Computed values

Crystal, Space group, Method, Remark, Result
demicheleite-(Br) (bismuth sulfobromide), Pnma, rev-vdW-DF2, -, cell volume V 329.3 Å³; number of atoms in the cell 12
Ta6MoCo5, Immm, DFT-r2SCAN, not the ground state, cell volume V (Z = 2) 357.6 Å³